- Li4Ca(BO3)2 in Pnnm, Ca on Li's site, site 4g at 0.17 0.45 0: r²SCAN with HSE06 band edges unpaired electrons (charge +1) 0.00, unpaired electrons (charge 0) 1, unpaired electrons (charge -1) 0.00